{"formula": "tetragonal Ti3VCN3", "sg": "P4mm", "xc": "hybrid DFT (HSE06)", "cell volume V [Å³]": 74.00, "number of formula units Z": 1}
{"formula": "Cu2MgIn2S5", "sg": "C2221", "xc": "r2SCAN+rVV10", "unit cell volume (Z = 4) [Å³]": 849.2}
{"formula": "tetragonal BaAl4", "sg": "I4/mmm", "xc": "DFT (r2SCAN)", "conventional cell volume [Å³]": 237.0, "number of atoms in the cell": 10, "volume per atom [Å³]": 23.70}
{"formula": "MgTe", "sg": "P42/mnm", "xc": "DFT (PBEsol)", "conventional cell volume [Å³]": 278.9, "number of formula units Z": 4, "volume per atom [Å³]": 34.86}
{"formula": "orthorhombic NaCuCl2", "sg": "Amm2", "xc": "PET-OMAD-S (machine-learned potential)", "unit-cell volume (8 atoms) [Å³]": 153.8, "volume per atom [Å³]": 19.23}
{"formula": "rhombohedral GaAlO3", "sg": "R32", "xc": "DFT (PBEsol)", "cell volume (hexagonal axes, Z = 6) [Å³]": 274.8}
{"formula": "K4Ge(P2S6)2", "sg": "C2/c", "xc": "vdW-DF2", "unit-cell volume [Å³]": 2329, "number of atoms in the cell": 84, "volume per atom [Å³]": 27.73}
{"formula": "orthorhombic LiO (lithium peroxide)", "sg": "Cmce", "xc": "DFT (PBEsol)", "volume of the conventional unit cell (16 atoms) [Å³]": 137.3, "volume per atom [Å³]": 8.584}
{"formula": "monoclinic Cu2HgGeSe2S2", "sg": "C2", "xc": "r2SCAN+rVV10", "volume of the unit cell [Å³]": 338.9, "number of atoms in the cell": 16}
{"formula": "monoclinic HfMoAs4", "sg": "Cm", "xc": "DFT (r2SCAN)", "conventional cell volume [Å³]": 220.2, "number of formula units Z": 2}
{"formula": "tetragonal KCdIn6", "sg": "P4/mmm", "xc": "DFT (r2SCAN)", "unit cell volume (Z = 1) [Å³]": 235.1}
{"formula": "monoclinic Sc2Sb2Se3Te3", "sg": "Pm", "xc": "DFT (PBE)", "cell volume V [Å³]": 311.8, "number of formula units Z": 1}